First-principles data

Within PBEsol, Ni3Pd (space group Cmmm, No. 65) (remark: another spin order may be lower) is found to have a net moment of 2.27 μB per formula unit.
Within r²SCAN+rVV10, lithium nitridoferrate(II) (space group Immm, No. 71) is found to have a total spin moment of 2.51 μB/formula unit.
V3Fe5Zn2 (space group Pmma) was studied in r²SCAN, where its net magnetic moment equals 0.00 μB/formula unit.
Within LDA, Pd2Ni2FeZr (space group Imm2, No. 44) (remark: another spin order may be lower) is found to have a magnetic moment of 3.58 μB per formula unit.
OsZr3 (space group I-42m, No. 121) was studied in r²SCAN, where its total magnetic moment equals 0.00 μB/formula unit.
rubidium hyperoxide (space group I4/mmm, No. 139) was studied in r²SCAN+rVV10, where its total spin moment equals 0.00 μB per formula unit.
Ba3ZnAl4 (space group P63mc) was studied in r²SCAN, where its total spin moment equals 0.00 μB/formula unit.
Within r²SCAN, BeTi2 (space group I4/mcm, No. 140) is found to have a net moment per formula unit of 0.00 μB.
Within r²SCAN, Na2H(BH4) (space group Cm) is found to have a magnetic moment of 0.00 μB per formula unit.
CrLaGe2 (space group Cmcm, No. 63) was studied in PBEsol (remark: another spin order may be lower), where its net magnetic moment equals 3.34 μB per formula unit.
Sn2ZnAgTa2TiGe (space group P4mm, No. 99) was studied in r²SCAN, where its magnetic moment per formula unit equals 0.00 μB.
Li3CrH6 (space group R-3c) was studied in r²SCAN, where its total spin moment per formula unit equals 0.00 μB.
Within HSEsol, YAg16Ga8Al7Te32 (space group I-4) is found to have a magnetic moment of 0.00 μB/formula unit.
Sc2Fe4O9 (space group P21/c) was studied in r²SCAN, where its total spin moment equals 0.00 μB per formula unit.
Within HSE12, Al4AuCo3 (space group P3m1, No. 156) (remark: another spin order may be lower) is found to have a magnetic moment per formula unit of 5.50 μB.
Within r²SCAN, AlGa2Mn3Y3 (space group P-62m, No. 189) (remark: the magnetic order is undecided) is found to have a net magnetic moment per formula unit of 4.58 μB.